Cu2GaAlO4 (I-4) | PBEsol | unit-cell volume 179.6 Å³ | number of atoms in the cell 16
AlIn2Ga3Sb6 (P31m, #157) | MACE-MPA-0 (machine-learned potential) | cell volume 381.4 Å³ | number of atoms in the cell 12
CuCdAuSiTe4 (I-4) | r2SCAN+rVV10 | unit cell volume (Z = 2) 461.9 Å³
Ba2Nb2O7 (C2/m, #12) | PBEsol | conventional cell volume 439.8 Å³ | number of formula units Z 2
YHO (yttrium hydride oxide) (Pnma, #62) | r2SCAN | volume of the conventional unit cell (12 atoms) 150.0 Å³
Ti2PdRh5 (I4/mmm, #139) | BEEF-vdW | volume of the unit cell (Z = 2) 232.8 Å³ | volume per atom 14.55 Å³
RbFeO2 (Ama2) | r2SCAN | volume of the conventional unit cell 607.4 Å³ | number of formula units Z 8 | volume per atom 18.98 Å³
NaInTe2 (I4/mcm, #140) | r2SCAN+rVV10 | volume of the unit cell (16 atoms) 493.4 Å³
MgCu2ZrTe4 (I-42m, #121) | PBEsol | volume of the unit cell 467.2 Å³ | number of formula units Z 2 | volume per atom 29.20 Å³
ordered NbAl0.5Ga2.5 (Cmmm, #65) | PBE | cell volume 256.0 Å³ | number of atoms in the cell 16
Nd2InGe2 (P4/mbm, #127) | r2SCAN | conventional cell volume (Z = 2) 247.6 Å³ | volume per atom 24.76 Å³
Sr3ZnSi2 (P21/c, #14) | r2SCAN | unit cell volume 790.6 Å³ | number of atoms in the cell 24